First-principles data

## tetragonal TaPd₃Pt₄ in I4/mmm
r²SCAN results
Ta 5d PDOS at E_F (states/eV/Ta atom): 0.36
Pd 4d PDOS at E_F (states/eV/Pd atom): 0.66
Pt 5d PDOS at E_F (states/eV/Pt atom): 0.49

## monoclinic Sr₃Pd₃Al in C2/m
r²SCAN results
Sr 4d PDOS at E_F (states/eV/Sr atom): 0.39
Pd 4d PDOS at E_F (states/eV/Pd atom): 0.15
Al 3p PDOS at E_F (states/eV/Al atom): 0.69

## hexagonal CaPd₆Si₄ in P6̄m2
r²SCAN results
Ca 3d PDOS at E_F (states/eV/Ca atom): 0.32
Pd 4d PDOS at E_F (states/eV/Pd atom): 0.16
Si 3p PDOS at E_F (states/eV/Si atom): 0.33

## cubic BaIr₄Bi₁₂ in Im3̄
r²SCAN+rVV10 results
Ba 5d PDOS at E_F (states/eV/Ba atom): 0.25
Ir 5d PDOS at E_F (states/eV/Ir atom): 0.57
Bi 6s PDOS at E_F (states/eV/Bi atom): 0.077
Bi 6p PDOS at E_F (states/eV/Bi atom): 0.26

## tetragonal EuNi₂Sb₂ in I4/mmm
r²SCAN results
Eu 5d PDOS at E_F (states/eV/Eu atom): 0.41
Eu 4f PDOS at E_F (states/eV/Eu atom): 0.68
Ni 3d PDOS at E_F (states/eV/Ni atom): 0.49
Sb 5s PDOS at E_F (states/eV/Sb atom): 0.036
Sb 5p PDOS at E_F (states/eV/Sb atom): 0.25

## tetragonal RuRhPt₆ in P4/mmm
r²SCAN results
Ru 4d PDOS at E_F (states/eV/Ru atom): 0.94
Rh 4d PDOS at E_F (states/eV/Rh atom): 1.83
Pt 5d PDOS at E_F (states/eV/Pt atom): 1.16

## monoclinic TlAgI₃ in P2₁/m
r²SCAN+rVV10 results
Tl 6s PDOS at E_F (states/eV/Tl atom): 0.017
Tl 6p PDOS at E_F (states/eV/Tl atom): 0.037
Ag 4d PDOS at E_F (states/eV/Ag atom): 0.24
I 5p PDOS at E_F (states/eV/I atom): 0.57

## orthorhombic BaRu₂C₂ in Fddd
r²SCAN results
Ba 5d PDOS at E_F (states/eV/Ba atom): 0.17
Ru 4d PDOS at E_F (states/eV/Ru atom): 0.31
C 2p PDOS at E_F (states/eV/C atom): 0.12

## monoclinic CaY₂ZrN₄ in P2/m
r²SCAN results
Ca 3d PDOS at E_F (states/eV/Ca atom): 0.002
Y 4d PDOS at E_F (states/eV/Y atom): 0.005
Zr 4d PDOS at E_F (states/eV/Zr atom): 0.008
N 2p PDOS at E_F (states/eV/N atom): 0.016

## ThIr2Ge2 in P4/nmm
r²SCAN results
Th 6d PDOS at E_F (states/eV/Th atom): 1.03
Th 5f PDOS at E_F (states/eV/Th atom): 0.30
Ir 5d PDOS at E_F (states/eV/Ir atom): 0.34
Ge 4s PDOS at E_F (states/eV/Ge atom): 0.044
Ge 4p PDOS at E_F (states/eV/Ge atom): 0.26

## rhombohedral Sc₄Cu₃Ga in R3̄m
r²SCAN results
Sc 3d PDOS at E_F (states/eV/Sc atom): 0.86
Cu 3d PDOS at E_F (states/eV/Cu atom): 0.13
Ga 4s PDOS at E_F (states/eV/Ga atom): 0.017
Ga 4p PDOS at E_F (states/eV/Ga atom): 0.41

## monoclinic V₂Fe₃Pt₄ in C2/m
r²SCAN results
V 3d PDOS at E_F (states/eV/V atom): 0.78
Fe 3d PDOS at E_F (states/eV/Fe atom): 0.42
Pt 5d PDOS at E_F (states/eV/Pt atom): 0.22

## tetragonal Ba₄IrAu in I4/mcm
r²SCAN results
Ba 5d PDOS at E_F (states/eV/Ba atom): 0.49
Ir 5d PDOS at E_F (states/eV/Ir atom): 0.16
Au 5d PDOS at E_F (states/eV/Au atom): 0.020

## hexagonal Hf₄GaC₂As in P6̄m2
r²SCAN results
Hf 5d PDOS at E_F (states/eV/Hf atom): 0.57
Ga 4s PDOS at E_F (states/eV/Ga atom): 0.019
Ga 4p PDOS at E_F (states/eV/Ga atom): 0.18
C 2p PDOS at E_F (states/eV/C atom): 0.067
As 4s PDOS at E_F (states/eV/As atom): 0.009
As 4p PDOS at E_F (states/eV/As atom): 0.31

## tetragonal LaMnRuC₂ in I4̄m2
r²SCAN results
La 5d PDOS at E_F (states/eV/La atom): 0.49
La 4f PDOS at E_F (states/eV/La atom): 0.12
Mn 3d PDOS at E_F (states/eV/Mn atom): 0.63
Ru 4d PDOS at E_F (states/eV/Ru atom): 0.47
C 2p PDOS at E_F (states/eV/C atom): 0.19

## hexagonal SrPtBi in P6̄m2
r²SCAN+rVV10 results
Sr 4d PDOS at E_F (states/eV/Sr atom): 0.24
Pt 5d PDOS at E_F (states/eV/Pt atom): 0.31
Bi 6s PDOS at E_F (states/eV/Bi atom): 0.027
Bi 6p PDOS at E_F (states/eV/Bi atom): 0.63